First-principles data

crystal & space group & system & functional & result \\
\hline
manganese aluminum fluoride (MnAlF$_{5}$) & Cmcm & (110) facet, outermost layer 2 F, subsurface Al & r²SCAN+U & local moment on the manganese atoms nearest the surface 4.22 μ_B \\
aluminum vanadium oxide (AlV$_{2}$O$_{4}$) & I4$_{1}$/amd & (101) facet, outermost layer a half-occupied layer of V, subsurface Al & DFT-r2SCAN & local moment on the vanadium atoms nearest the surface 1.82 μ_B \\
barium titanium oxide (Ba$_{2}$Ti$_{6}$O$_{13}$) & C2/m & (20$\bar{1}$) facet, outermost layer O, subsurface O and Ba & r²SCAN+U & local moment on the titanium atoms nearest the surface 0.63 μ_B \\
manganese platinum antimonide (MnPtSb) & F$\bar{4}$3m & (100) facet, outermost layer a half-occupied layer of Pt, subsurface MnSb & DFT-r2SCAN & local moment on the manganese atoms nearest the surface 4.15 μ_B \\
C8H10Cl2MnN4O2 & C2/c & (010) surface, ending in 2 Cl over 4 H (out of C2H4N2), 2 H, 2 O (out of MnC2H2O2), MnC2H2 (out of MnC2H2O2), C2N2 (out of C2H4N2) and 2 C & r²SCAN+rVV10 & local moment on the manganese atoms nearest the surface 4.24 μ_B \\
TiMnAl2 & P4/mmm & (102) surface, ending in TiMnAl2 over TiMnAl2 & DFT-r2SCAN & local moment on the manganese atoms nearest the surface 3.80 μ_B \\
MgFeSi2O6 & C2/c & (001) surface, ending in O over O, O and Si & r²SCAN+U & local moment on the iron atoms nearest the surface 3.42 μ_B \\
manganese germanide (Mn$_{5}$Ge$_{2}$) & Ibam & (010) facet, outermost layer a half-occupied layer of Mn, subsurface Mn and Ge & DFT-r2SCAN & local moment on the manganese atoms nearest the surface 4.12 μ_B \\
calcium vanadium oxide (CaV$_{2}$O$_{4}$) & Fddd & (001) facet, outermost layer a half-occupied layer of Ca, subsurface 2 O & r²SCAN+U & local moment on the vanadium atoms nearest the surface 1.46 μ_B \\
Ce-Zn-In compound CeZnIn & P6$_{3}$/mmc & (10$\bar{1}$0) facet, outermost layer a half-occupied layer of Ce, subsurface ZnIn & DFT-r2SCAN & local moment on the cerium atoms nearest the surface 1.17 μ_B \\
hafnium vanadium oxide (HfVO$_{4}$) & C2/m & (110) facet, outermost layer O, subsurface O and V & r²SCAN+U & local moment on the vanadium atoms nearest the surface 0.73 μ_B \\
Fe-Al compound Fe$_{3}$Al$_{8}$ & C2/c & (001) facet, outermost layer Al, subsurface Fe, Al and Al & DFT-r2SCAN & local moment on the iron atoms nearest the surface 2.36 μ_B \\
copper manganese oxide (Cu$_{2}$Mn$_{3}$O$_{8}$) & C2/m & (31$\bar{1}$) facet, outermost layer O, subsurface MnO$_{2}$ & r²SCAN+U & local moment on the manganese atoms nearest the surface 2.54 μ_B; local moment on the copper atoms nearest the surface 0.63 μ_B \\
B2 YbRh & - & (100) facet, outermost layer a half-occupied layer of Rh, subsurface Yb & DFT-r2SCAN & local moment on the ytterbium atoms nearest the surface 0.53 μ_B \\
barium plutonate (BaPuO$_{3}$) & Pnma & (001) facet, outermost layer 2 O, subsurface O & DFT-r2SCAN & local moment on the plutonium atoms nearest the surface 3.35 μ_B \\
strontium indium germanide (Sr$_{5}$InGe$_{2}$) & I4/mcm & (112) facet, outermost layer a half-occupied layer of Sr, subsurface Sr & DFT-r2SCAN & local moment on the indium atoms nearest the surface 0.28 μ_B \\